Calculated properties

At the r2SCAN+rVV10 level, C12H22B12Cl12N4 [P-1] shows a nearest-neighbour C–H distance of 1.08 Å, a nearest-neighbour C–N distance of 1.33 Å, a B–B nearest-neighbor distance of 1.77 Å and a nearest-neighbour B–Cl distance of 1.79 Å. According to r²SCAN, Ca3PdP2 [Pnma] has a nearest-neighbour Pd–P distance of 2.50 Å and a nearest-neighbour Ca–Pd distance of 2.87 Å. At the r2SCAN+rVV10 level, rhombohedral K<sub>4</sub>BeAs<sub>2</sub> [R-3m, rhombohedral] shows a nearest-neighbour Be–As distance of 2.07 Å and a nearest-neighbour K–As distance of 3.30 Å. According to r²SCAN, Ti5Si4 [Pnma] has a Si–Si nearest-neighbor distance of 2.36 Å and a nearest-neighbour Ti–Si distance of 2.48 Å. At the r2SCAN+rVV10 level, RuI2Cl [Amm2] shows a nearest-neighbour Ru–Cl distance of 2.37 Å and a nearest-neighbour Ru–I distance of 2.65 Å. According to r²SCAN, tetragonal CsCo<sub>2</sub>P<sub>2</sub> [I4/mmm, tetragonal] has a nearest-neighbour Co–P distance of 2.18 Å and a nearest-neighbour Cs–P distance of 3.58 Å. At the r²SCAN level, SrPt4Ag [F-43m] shows a Pt–Pt nearest-neighbor distance of 2.69 Å, a nearest-neighbour Pt–Ag distance of 3.16 Å and a nearest-neighbour Sr–Pt distance of 3.16 Å. According to r2SCAN+rVV10, K2UGeTe4 [P2/m] has a nearest-neighbour U–Te distance of 3.02 Å, a nearest-neighbour Ge–Te distance of 3.03 Å and a nearest-neighbour K–Te distance of 3.47 Å. At the r²SCAN level, orthorhombic CuMnRhSe<sub>4</sub> [Imma, orthorhombic] shows a nearest-neighbour Cu–Se distance of 2.38 Å, a nearest-neighbour Rh–Se distance of 2.50 Å and a nearest-neighbour Mn–Se distance of 2.51 Å. At the r²SCAN level, K2BaGeO4 [I-4] shows a nearest-neighbour Ge–O distance of 1.77 Å, a nearest-neighbour Ba–O distance of 2.52 Å and a nearest-neighbour K–O distance of 2.59 Å. According to r2SCAN+rVV10, Ag6PtCl12 [#148] has a nearest-neighbour Pt–Cl distance of 2.33 Å and a nearest-neighbour Ag–Cl distance of 2.49 Å. At the r²SCAN level, tetragonal Ta<sub>2</sub>FeNi<sub>9</sub> [P4/mmm, tetragonal] shows a nearest-neighbour Fe–Ni distance of 2.51 Å, a Ni–Ni nearest-neighbor distance of 2.51 Å and a nearest-neighbour Ta–Ni distance of 2.52 Å. At the r²SCAN level, SrAg2SnSi [I4mm] shows a nearest-neighbour Ag–Si distance of 2.60 Å, a nearest-neighbour Sn–Si distance of 2.60 Å and a nearest-neighbour Sr–Ag distance of 3.44 Å. According to r²SCAN, monoclinic Pd<sub>6</sub>Ag<sub>3</sub>Ga [P2<sub>1</sub>/m, monoclinic] has a nearest-neighbour Pd–Ga distance of 2.51 Å, a Pd–Pd nearest-neighbor distance of 2.70 Å and a nearest-neighbour Pd–Ag distance of 2.74 Å. At the r²SCAN level, monoclinic LiCaMgSiN<sub>3</sub> [C2/m, monoclinic] shows a nearest-neighbour Si–N distance of 1.72 Å, a nearest-neighbour Li–N distance of 2.01 Å, a nearest-neighbour Mg–N distance of 2.06 Å and a nearest-neighbour Ca–N distance of 2.49 Å. At the r2SCAN+rVV10 level, tetragonal Tl<sub>2</sub>PbCuCl<sub>6</sub> [I4mm, tetragonal] shows a nearest-neighbour Cu–Cl distance of 2.37 Å, a nearest-neighbour Pb–Cl distance of 2.71 Å and a nearest-neighbour Tl–Cl distance of 3.43 Å. According to r²SCAN, orthorhombic CaPdZn [Pnma, orthorhombic] has a nearest-neighbour Pd–Zn distance of 2.60 Å and a nearest-neighbour Ca–Pd distance of 3.03 Å. At the r²SCAN level, LaSc3Al4 [Pmma] shows an Al–Al nearest-neighbor distance of 2.87 Å, a nearest-neighbour Sc–Al distance of 2.95 Å and a nearest-neighbour La–Al distance of 3.19 Å. At the r²SCAN level, NaLi3V4O12 [C2] shows a nearest-neighbour V–O distance of 1.64 Å, a nearest-neighbour Li–O distance of 1.92 Å and a nearest-neighbour Na–O distance of 2.30 Å. According to r²SCAN, hexagonal YTh<sub>2</sub>B<sub>6</sub>C<sub>3</sub> [P6/mmm, hexagonal] has a nearest-neighbour B–C distance of 1.49 Å, a nearest-neighbour Y–B distance of 2.61 Å and a nearest-neighbour Th–C distance of 2.67 Å. According to r²SCAN, hexagonal La<sub>3</sub>ZrP<sub>5</sub> [P6<sub>3</sub>/mcm, hexagonal] has a nearest-neighbour Zr–P distance of 2.66 Å, a nearest-neighbour La–P distance of 2.98 Å and a P–P nearest-neighbor distance of 3.00 Å. At the r²SCAN level, monoclinic Pd<sub>3</sub>Zn<sub>8</sub> [C2/m, monoclinic] shows a nearest-neighbour Pd–Zn distance of 2.61 Å and a Zn–Zn nearest-neighbor distance of 2.62 Å. At the r2SCAN+rVV10 level, monoclinic CdSeCl [P2/m, monoclinic] shows a Se–Se nearest-neighbor distance of 2.39 Å and a nearest-neighbour Cd–Cl distance of 2.53 Å. According to r2SCAN+U, rhombohedral Ag<sub>2</sub>NiNpO<sub>6</sub> [R-3, rhombohedral] has a nearest-neighbour Np–O distance of 2.02 Å, a nearest-neighbour Ni–O distance of 2.03 Å and a nearest-neighbour Ag–O distance of 2.25 Å. According to r²SCAN, tetragonal CaLaMg [P4/nmm, tetragonal] has a nearest-neighbour Ca–Mg distance of 3.43 Å and a nearest-neighbour La–Mg distance of 3.44 Å. According to r²SCAN, Eu2W3O12 [C2/c] has a nearest-neighbour W–O distance of 1.75 Å and a nearest-neighbour Eu–O distance of 2.36 Å. At the r²SCAN level, monoclinic Lu(OH)Se [P2<sub>1</sub>/m, monoclinic] shows a nearest-neighbour O–H distance of 0.97 Å, a nearest-neighbour Lu–O distance of 2.30 Å and a nearest-neighbour H–Se distance of 2.74 Å. At the r2SCAN+U+rVV10 level, tetragonal NaMoCl<sub>6</sub> [P4<sub>2</sub>/m, tetragonal] shows a nearest-neighbour Mo–Cl distance of 2.33 Å and a nearest-neighbour Na–Cl distance of 2.76 Å. At the r²SCAN level, tetragonal RaSi<sub>2</sub>P<sub>2</sub> [P4<sub>2</sub>mc, tetragonal] shows a nearest-neighbour Si–P distance of 2.25 Å and a nearest-neighbour Ra–P distance of 3.39 Å. According to r2SCAN+rVV10, monoclinic TlAgHgTe<sub>2</sub> [C2/m, monoclinic] has a nearest-neighbour Ag–Te distance of 2.73 Å, a nearest-neighbour Hg–Te distance of 2.75 Å and a nearest-neighbour Tl–Te distance of 3.36 Å. According to r²SCAN, tetragonal Zr<sub>2</sub>Ru<sub>3</sub>Al [P4/mmm, tetragonal] has a nearest-neighbour Ru–Al distance of 2.68 Å and a nearest-neighbour Zr–Ru distance of 2.76 Å. At the r²SCAN level, YbPdSb [Pnma] shows a nearest-neighbour Pd–Sb distance of 2.68 Å and a nearest-neighbour Yb–Pd distance of 3.15 Å.